Simulation summary

## Hf2GeO6 (space group C2/c)
r2SCAN results
self-trapping energy E_ST for electrons: 0.42 eV
electron polaron level below the CBM: 2.04 eV
self-trapping energy E_ST of an electron polaron on a metal or metalloid atom: 0.42 eV

## O12P3Ti2Tl (space group R-3c, #167)
r2SCAN results
self-trapping energy E_ST for electrons: 0.66 eV
electron polaron level below the CBM: 1.53 eV

## BCd2O5Tl (space group Pbam, #55)
r2SCAN results
remark: no self-trapped carrier was found
self-trapping energy E_ST for electrons: 0.00 eV